Calculations on Rb₂ReOCl₅ in I4mm with r2SCAN + SOC yield a valence-band spin-splitting energy of 0.00 meV and a spin splitting of the conduction band of 0.00 meV.
Calculations on C₁₈H₁₈Br₂N₂O₂ in P-1 with r2SCAN + SOC yield a valence-band spin-splitting energy of 0.00 meV, a valence-band spin-splitting constant of 0.00 eV Å, a spin splitting of the conduction band of 0.00 meV and a CB spin-splitting coefficient α of 0.00 eV Å.
Calculations on RaSr₂Y₆O₁₂ in P-6 with r2SCAN + SOC yield a valence-band spin-splitting energy of 0.00 meV and a spin splitting of the conduction band of 0.00 meV.
With r2SCAN + SOC, we obtain for Cs₂Mg₂SbAs in P4mm a valence-band spin-splitting energy of 0.00 meV and a spin splitting of the conduction band of 0.00 meV.
Calculations on Na₂BiInSe₄ in P2/m with r2SCAN + SOC yield a valence-band spin-splitting energy of 0.00 meV, a valence-band spin-splitting constant of 0.00 eV Å, a spin splitting of the conduction band of 0.00 meV and a CB spin-splitting coefficient α of 0.00 eV Å.
Calculations on K₂ZrI₂Br₄ in C2/m with r2SCAN + SOC yield a valence-band spin-splitting energy of 0.00 meV, a valence-band spin-splitting constant of 0.00 eV Å, a spin splitting of the conduction band of 0.00 meV and a CB spin-splitting coefficient α of 0.00 eV Å.
Calculations on K₅BrCl₄ in R-3m with r2SCAN + SOC yield a valence-band spin-splitting energy of 0.00 meV, a valence-band spin-splitting constant of 0.00 eV Å, a spin splitting of the conduction band of 0.00 meV and a CB spin-splitting coefficient α of 0.00 eV Å.
Calculations on KNa₂CuBr₄ in Cmcm with r2SCAN + SOC yield a valence-band spin-splitting energy of 0.00 meV, a valence-band spin-splitting constant of 0.00 eV Å, a spin splitting of the conduction band of 0.00 meV and a CB spin-splitting coefficient α of 0.00 eV Å.
Calculations on Fr₃KF₄ in Cmmm with r2SCAN + SOC yield a valence-band spin-splitting energy of 0.00 meV, a valence-band spin-splitting constant of 0.00 eV Å, a spin splitting of the conduction band of 0.00 meV and a CB spin-splitting coefficient α of 0.00 eV Å.
With r2SCAN + SOC, we obtain for KTh₂V₃O₁₂ in C2/c a valence-band spin-splitting energy of 0.00 meV, a valence-band spin-splitting constant of 0.00 eV Å, a spin splitting of the conduction band of 0.00 meV and a CB spin-splitting coefficient α of 0.00 eV Å.
With r2SCAN + SOC, we obtain for C₁₆H₁₄Ag₄I₅N in Pc a valence-band spin-splitting energy of 3 meV, a valence-band spin-splitting constant of 0.08 eV Å and a spin splitting of the conduction band of 0.00 meV.
With r2SCAN + SOC, we obtain for C₁₈H₂₀N₂NiO₄ in P-1 a valence-band spin-splitting energy of 0.00 meV, a valence-band spin-splitting constant of 0.00 eV Å, a spin splitting of the conduction band of 0.00 meV and a CB spin-splitting coefficient α of 0.00 eV Å.
With r2SCAN + SOC, we obtain for TlSb₃F₁₈ in P-3 a valence-band spin-splitting energy of 0.00 meV, a valence-band spin-splitting constant of 0.00 eV Å, a spin splitting of the conduction band of 0.00 meV and a CB spin-splitting coefficient α of 0.00 eV Å.
With r2SCAN + SOC, we obtain for β-VO(PO₄) in Pnma a valence-band spin-splitting energy of 0.00 meV, a valence-band spin-splitting constant of 0.00 eV Å, a spin splitting of the conduction band of 0.00 meV and a CB spin-splitting coefficient α of 0.00 eV Å.
Calculations on LaGaPoO6 in P-31c with r2SCAN + SOC yield a valence-band spin-splitting energy of 0.00 meV, a valence-band spin-splitting constant of 0.00 eV Å, a spin splitting of the conduction band of 0.00 meV and a CB spin-splitting coefficient α of 0.00 eV Å.
With r2SCAN + SOC, we obtain for NaLi2VS4 in I-42m a valence-band spin-splitting energy of 0.00 meV and a spin splitting of the conduction band of 0.00 meV.
Calculations on MgHgSe₂ in P1 with r2SCAN + SOC yield a valence-band spin-splitting energy of 33 meV, a valence-band spin-splitting constant of 0.57 eV Å, a spin splitting of the conduction band of 0.00 meV and a CB spin-splitting coefficient α of 0.23 eV Å.
Calculations on C9H24Ga2N2 in P2/c with r2SCAN + SOC yield a valence-band spin-splitting energy of 0.00 meV, a valence-band spin-splitting constant of 0.00 eV Å, a spin splitting of the conduction band of 0.00 meV and a CB spin-splitting coefficient α of 0.00 eV Å.
Calculations on KPb2P5O15 in Pc with r2SCAN + SOC yield a valence-band spin-splitting energy of 0.00 meV, a spin splitting of the conduction band of 13 meV and a CB spin-splitting coefficient α of 0.14 eV Å.
With r2SCAN + SOC, we obtain for C₇H₁₄N₄O₃ in P-1 a valence-band spin-splitting energy of 0.00 meV, a valence-band spin-splitting constant of 0.00 eV Å, a spin splitting of the conduction band of 0.00 meV and a CB spin-splitting coefficient α of 0.00 eV Å.
With r2SCAN + SOC, we obtain for Fr₂KInCl₆ in Fm-3m a valence-band spin-splitting energy of 0.00 meV, a valence-band spin-splitting constant of 0.00 eV Å, a spin splitting of the conduction band of 0.00 meV and a CB spin-splitting coefficient α of 0.00 eV Å.
With r2SCAN + SOC, we obtain for Ba3SrS4 in P4/mmm a valence-band spin-splitting energy of 0.00 meV, a valence-band spin-splitting constant of 0.00 eV Å, a spin splitting of the conduction band of 0.00 meV and a CB spin-splitting coefficient α of 0.00 eV Å.
Calculations on PbTa₄O₁₁ in R32 with r2SCAN + SOC yield a valence-band spin-splitting energy of 0.00 meV, a spin splitting of the conduction band of 15 meV and a CB spin-splitting coefficient α of 0.18 eV Å.
Calculations on CaLaGaO4 in Pnma with r2SCAN + SOC yield a valence-band spin-splitting energy of 0.00 meV, a valence-band spin-splitting constant of 0.00 eV Å, a spin splitting of the conduction band of 0.00 meV and a CB spin-splitting coefficient α of 0.00 eV Å.
With r2SCAN + SOC, we obtain for C₆H₆CuN₅ in Pmmn a valence-band spin-splitting energy of 0.00 meV, a valence-band spin-splitting constant of 0.00 eV Å, a spin splitting of the conduction band of 0.00 meV and a CB spin-splitting coefficient α of 0.00 eV Å.
Calculations on Cs₂PdTeS in Imm2 with r2SCAN + SOC yield a valence-band spin-splitting energy of 23 meV, a valence-band spin-splitting constant of 0.25 eV Å and a spin splitting of the conduction band of 110 meV.
With r2SCAN + SOC, we obtain for KAgO2 in Pmmm a valence-band spin-splitting energy of 0.00 meV, a valence-band spin-splitting constant of 0.00 eV Å, a spin splitting of the conduction band of 0.00 meV and a CB spin-splitting coefficient α of 0.00 eV Å.
Calculations on Rb₃NaHg₂H₈ in P-3m1 with r2SCAN + SOC yield a valence-band spin-splitting energy of 0.00 meV, a valence-band spin-splitting constant of 0.00 eV Å, a spin splitting of the conduction band of 0.00 meV and a CB spin-splitting coefficient α of 0.00 eV Å.
Calculations on Nb₃SeI₄Br₃ in P3m1 with r2SCAN + SOC yield a valence-band spin-splitting energy of 3 meV and a spin splitting of the conduction band of 7 meV.